{"formula": "RbLiSnSb2", "sg": "I-4m2, tetragonal", "xc": "r2SCAN+rVV10", "ΔE_hull [meV atom⁻¹]": 0.0, "cohesive energy Ec [eV per atom]": 2.76, "total DOS at the Fermi energy [per eV per atom]": 0.017, "bare Sommerfeld coefficient [mJ/(mol K²)]": 0.20, "density [g/cm3]": 4.81, "E_form (SOC) [eV per atom]": -0.461}
{"formula": "La2FeN2", "sg": "I4/mmm, tetragonal", "xc": "r2SCAN meta-GGA", "ΔE_hull [meV atom⁻¹]": 26, "cohesive energy Ec [eV per atom]": 5.62, "total DOS at the Fermi energy [per eV per atom]": 0.22, "bare Sommerfeld coefficient [mJ/(mol K²)]": 2.65, "density [g/cm3]": 6.82}
{"formula": "LaAg5", "sg": "F-43m, cubic", "xc": "r2SCAN meta-GGA", "ΔE_hull [meV atom⁻¹]": 8, "cohesive energy Ec [eV per atom]": 3.23, "total DOS at the Fermi energy [per eV per atom]": 0.43, "bare Sommerfeld coefficient [mJ/(mol K²)]": 6.12, "density [g/cm3]": 9.17}
{"formula": "Fe2Sb3", "sg": "R-3c, rhombohedral", "xc": "r2SCAN meta-GGA", "ΔE_hull [meV atom⁻¹]": 109, "cohesive energy Ec [eV per atom]": 3.28, "total DOS at the Fermi energy [per eV per atom]": 0.53, "bare Sommerfeld coefficient [mJ/(mol K²)]": 6.30, "density [g/cm3]": 7.59, "E_form (SOC) [eV per atom]": 0.111}
{"formula": "Hf2RuPt5", "sg": "Pbam", "xc": "r2SCAN meta-GGA", "ΔE_hull [meV atom⁻¹]": 7, "cohesive energy Ec [eV per atom]": 6.95, "total DOS at the Fermi energy [per eV per atom]": 0.56, "bare Sommerfeld coefficient [mJ/(mol K²)]": 10.56, "density [g/cm3]": 18.78, "E_form (SOC) [eV per atom]": -1.005}
{"formula": "LaFeNi4", "sg": "P-6m2", "xc": "r2SCAN meta-GGA", "ΔE_hull [meV atom⁻¹]": 46, "cohesive energy Ec [eV per atom]": 4.70, "total DOS at the Fermi energy [per eV per atom]": 0.66, "bare Sommerfeld coefficient [mJ/(mol K²)]": 9.42, "density [g/cm3]": 8.27}
{"formula": "ScPtZn11", "sg": "C2/m, monoclinic", "xc": "r2SCAN meta-GGA", "ΔE_hull [meV atom⁻¹]": 25, "cohesive energy Ec [eV per atom]": 2.26, "total DOS at the Fermi energy [per eV per atom]": 0.34, "bare Sommerfeld coefficient [mJ/(mol K²)]": 10.4, "density [g/cm3]": 8.23, "E_form (SOC) [eV per atom]": -0.263}
{"formula": "In3SbS2", "sg": "Pmn21, orthorhombic", "xc": "r2SCAN+rVV10", "ΔE_hull [meV atom⁻¹]": 101, "cohesive energy Ec [eV per atom]": 3.25, "total DOS at the Fermi energy [per eV per atom]": 0.31, "bare Sommerfeld coefficient [mJ/(mol K²)]": 4.38, "density [g/cm3]": 5.98, "E_form (SOC) [eV per atom]": -0.435}
{"formula": "Y2PCl2", "sg": "P-3m1, trigonal", "xc": "r2SCAN+rVV10", "ΔE_hull [meV atom⁻¹]": 0.0, "cohesive energy Ec [eV per atom]": 5.27, "total DOS at the Fermi energy [per eV per atom]": 0.24, "bare Sommerfeld coefficient [mJ/(mol K²)]": 2.85, "density [g/cm3]": 3.76}
{"formula": "SrSi", "sg": "Immm, orthorhombic", "measured": "SrSi (CrB type (CaSi isotype), Cmcm): density = 3.47 g/cm³ (single crystal, X-ray density)", "xc": "r2SCAN meta-GGA", "ΔE_hull [meV atom⁻¹]": 48, "cohesive energy Ec [eV per atom]": 3.73, "total DOS at the Fermi energy [per eV per atom]": 0.28, "bare Sommerfeld coefficient [mJ/(mol K²)]": 1.30, "density [g/cm3]": 3.43}
{"formula": "MgRhAu", "sg": "Cm, monoclinic", "xc": "r2SCAN meta-GGA", "ΔE_hull [meV atom⁻¹]": 76, "cohesive energy Ec [eV per atom]": 3.88, "total DOS at the Fermi energy [per eV per atom]": 0.54, "bare Sommerfeld coefficient [mJ/(mol K²)]": 3.81, "density [g/cm3]": 11.38, "E_form (SOC) [eV per atom]": -0.372}
{"formula": "SrCaPd4Sn2", "sg": "P-6m2, hexagonal", "xc": "r2SCAN meta-GGA", "ΔE_hull [meV atom⁻¹]": 20, "cohesive energy Ec [eV per atom]": 4.09, "total DOS at the Fermi energy [per eV per atom]": 0.50, "bare Sommerfeld coefficient [mJ/(mol K²)]": 9.52, "density [g/cm3]": 7.36, "E_form (SOC) [eV per atom]": -0.732}
{"formula": "Ba2Pt6InGa", "sg": "R-3m, rhombohedral", "xc": "r2SCAN meta-GGA", "ΔE_hull [meV atom⁻¹]": 73, "cohesive energy Ec [eV per atom]": 5.07, "total DOS at the Fermi energy [per eV per atom]": 0.20, "bare Sommerfeld coefficient [mJ/(mol K²)]": 4.7, "density [g/cm3]": 11.71, "E_form (SOC) [eV per atom]": -0.698}
{"formula": "RbLiCmO3", "sg": "Cmcm, orthorhombic", "xc": "r2SCAN meta-GGA", "ΔE_hull [meV atom⁻¹]": 0.0, "cohesive energy Ec [eV per atom]": 4.82, "total DOS at the Fermi energy [per eV per atom]": 0.24, "bare Sommerfeld coefficient [×10⁻⁴ k_B/K per atom]": 0.69, "density [g/cm3]": 6.67, "total magnetic moment [μB per formula unit]": 6}
{"formula": "AgAu4Bi", "sg": "F-43m", "xc": "r2SCAN meta-GGA", "ΔE_hull [meV atom⁻¹]": 109, "cohesive energy Ec [eV per atom]": 3.08, "total DOS at the Fermi energy [per eV per atom]": 0.29, "bare Sommerfeld coefficient [mJ/(mol K²)]": 4.08, "density [g/cm3]": 15.12, "E_form (SOC) [eV per atom]": 0.078}
{"formula": "LaMgCo2Ge2", "sg": "P4mm", "xc": "r2SCAN meta-GGA", "ΔE_hull [meV atom⁻¹]": 100, "cohesive energy Ec [eV per atom]": 4.20, "total DOS at the Fermi energy [per eV per atom]": 0.52, "bare Sommerfeld coefficient [mJ/(mol K²)]": 7.38, "density [g/cm3]": 6.36}
{"formula": "6H-CaAlSi", "sg": "P63/mmc", "xc": "r2SCAN meta-GGA", "ΔE_hull [meV atom⁻¹]": 0.0, "cohesive energy Ec [eV per atom]": 3.89, "total DOS at the Fermi energy [per eV per atom]": 0.32, "bare Sommerfeld coefficient [mJ/(mol K²)]": 2.28, "density [g/cm3]": 2.36}
{"formula": "Pd4InSb", "sg": "Pnma", "xc": "r2SCAN meta-GGA", "ΔE_hull [meV atom⁻¹]": 31, "cohesive energy Ec [eV per atom]": 4.04, "total DOS at the Fermi energy [per eV per atom]": 0.25, "bare Sommerfeld coefficient [mJ/(mol K²)]": 3.54, "density [g/cm3]": 10.66, "E_form (SOC) [eV per atom]": -0.477}
{"formula": "Sc4CSb2N", "sg": "P-3m1", "xc": "r2SCAN meta-GGA", "ΔE_hull [meV atom⁻¹]": 125, "cohesive energy Ec [eV per atom]": 5.34, "total DOS at the Fermi energy [per eV per atom]": 0.51, "bare Sommerfeld coefficient [mJ/(mol K²)]": 9.68, "density [g/cm3]": 5.35, "E_form (SOC) [eV per atom]": -1.139}
{"formula": "Sr3Ag4Au2", "sg": "C2/m, monoclinic", "xc": "r2SCAN meta-GGA", "ΔE_hull [meV atom⁻¹]": 14, "cohesive energy Ec [eV per atom]": 3.10, "total DOS at the Fermi energy [per eV per atom]": 0.34, "bare Sommerfeld coefficient [mJ/(mol K²)]": 7.11, "density [g/cm3]": 7.71, "E_form (SOC) [eV per atom]": -0.463}
{"formula": "La2Cu2Ga", "sg": "Cmmm, orthorhombic", "xc": "r2SCAN meta-GGA", "ΔE_hull [meV atom⁻¹]": 42, "cohesive energy Ec [eV per atom]": 4.05, "total DOS at the Fermi energy [per eV per atom]": 0.67, "bare Sommerfeld coefficient [mJ/(mol K²)]": 7.95, "density [g/cm3]": 6.97}
{"formula": "Ba3Pt4Ga2", "sg": "C2/m", "xc": "r2SCAN meta-GGA", "ΔE_hull [meV atom⁻¹]": 44, "cohesive energy Ec [eV per atom]": 4.70, "total DOS at the Fermi energy [per eV per atom]": 0.40, "bare Sommerfeld coefficient [mJ/(mol K²)]": 8.46, "density [g/cm3]": 9.52, "E_form (SOC) [eV per atom]": -0.828}
{"formula": "SrPd3Si", "sg": "Imma, orthorhombic", "xc": "r2SCAN meta-GGA", "ΔE_hull [meV atom⁻¹]": 60, "cohesive energy Ec [eV per atom]": 4.47, "total DOS at the Fermi energy [per eV per atom]": 0.40, "bare Sommerfeld coefficient [mJ/(mol K²)]": 4.75, "density [g/cm3]": 7.21}
{"formula": "Zr2CoGa8", "sg": "P4/mmm", "xc": "r2SCAN meta-GGA", "ΔE_hull [meV atom⁻¹]": 9, "cohesive energy Ec [eV per atom]": 3.97, "total DOS at the Fermi energy [per eV per atom]": 0.36, "bare Sommerfeld coefficient [mJ/(mol K²)]": 9.2, "density [g/cm3]": 7.41}
{"formula": "La3Pd3Al8", "sg": "Immm, orthorhombic", "xc": "r2SCAN meta-GGA", "ΔE_hull [meV atom⁻¹]": 68, "cohesive energy Ec [eV per atom]": 4.47, "total DOS at the Fermi energy [per eV per atom]": 0.39, "bare Sommerfeld coefficient [mJ/(mol K²)]": 13.0, "density [g/cm3]": 5.57}
{"formula": "Cr2Rh3Zn", "sg": "Pmmm, orthorhombic", "xc": "r2SCAN meta-GGA", "ΔE_hull [meV atom⁻¹]": 37, "cohesive energy Ec [eV per atom]": 4.36, "total DOS at the Fermi energy [per eV per atom]": 0.83, "bare Sommerfeld coefficient [mJ/(mol K²)]": 11.70, "density [g/cm3]": 9.79}
{"formula": "MnCoIrGa", "sg": "F-43m, cubic", "xc": "r2SCAN meta-GGA", "ΔE_hull [meV atom⁻¹]": 0.0, "cohesive energy Ec [eV per atom]": 4.89, "total DOS at the Fermi energy [per eV per atom]": 0.29, "bare Sommerfeld coefficient [mJ/(mol K²)]": 2.72, "density [g/cm3]": 11.88, "E_form (SOC) [eV per atom]": -0.398}
{"formula": "Mg3AgZn8", "sg": "R3m, rhombohedral", "xc": "r2SCAN meta-GGA", "ΔE_hull [meV atom⁻¹]": 2, "cohesive energy Ec [eV per atom]": 1.78, "total DOS at the Fermi energy [per eV per atom]": 0.22, "bare Sommerfeld coefficient [mJ/(mol K²)]": 6.4, "density [g/cm3]": 6.20}
{"formula": "Ba2BiSe4", "sg": "Pbam, orthorhombic", "xc": "r2SCAN+rVV10", "ΔE_hull [meV atom⁻¹]": 116, "cohesive energy Ec [eV per atom]": 3.99, "total DOS at the Fermi energy [per eV per atom]": 0.66, "bare Sommerfeld coefficient [mJ/(mol K²)]": 10.78, "density [g/cm3]": 5.80, "E_form (SOC) [eV per atom]": -1.409}
{"formula": "Cu2MnTi3Se8", "sg": "R-3m, rhombohedral", "xc": "r2SCAN meta-GGA", "ΔE_hull [meV atom⁻¹]": 10, "cohesive energy Ec [eV per atom]": 4.24, "total DOS at the Fermi energy [per eV per atom]": 0.28, "bare Sommerfeld coefficient [mJ/(mol K²)]": 9.4, "density [g/cm3]": 5.44}
{"formula": "La2Pt4AgAs3", "sg": "P-4m2, tetragonal", "xc": "r2SCAN meta-GGA", "ΔE_hull [meV atom⁻¹]": 127, "cohesive energy Ec [eV per atom]": 5.11, "total DOS at the Fermi energy [per eV per atom]": 0.49, "bare Sommerfeld coefficient [mJ/(mol K²)]": 11.5, "density [g/cm3]": 11.52, "E_form (SOC) [eV per atom]": -0.878}
{"formula": "NiFe5O8", "sg": "R-3m", "xc": "r2SCAN meta-GGA", "ΔE_hull [meV atom⁻¹]": 0.0, "cohesive energy Ec [eV per atom]": 5.24, "total DOS at the Fermi energy [per eV per atom]": 0.35, "bare Sommerfeld coefficient [mJ/(mol K²)]": 11.6, "density [g/cm3]": 5.35}